DFT results

r²SCAN run on Ga4Ca2SrO9 [R32] finished: cell volume V (hexagonal axes, Z = 3) = 559.4 Å³
GGA-PBEsol run on ordered In0.4Ga0.6Sb [R3m] finished: conventional cell volume (hexagonal axes, 30 atoms) = 929.0 Å³
r²SCAN run on NbAlCa2O6 [C2/m] finished: unit-cell volume = 222.0 Å³, number of formula units Z = 2
PET-OMat-S (machine-learned potential) run on TaTe4 [P4/mcc] finished: cell volume V = 299.9 Å³, number of formula units Z = 2